Calculated properties

When intermetallic Ti4V2Mo (R-3m, No. 166) is calculated with r²SCAN, the cell volume (hexagonal axes) is 336.4 Å³ and the number of formula units Z is 3. We ran EAM (force field) on FeCoNiPt (Pmmm) and found that its cell volume (Z = 1) is 46.91 Å³ and its volume per atom is 11.73 Å³. When the indium aluminum phosphide In3AlP4 (Pmmm, No. 47) is calculated with PET-MAD-S 1.6 (machine-learned potential), the conventional cell volume is 163.0 Å³ and the number of formula units Z is 1. When the cesium copper fluoride CsCuF5 (Immm, No. 71) is calculated with HSE06, the unit cell volume (14 atoms) is 239.7 Å³.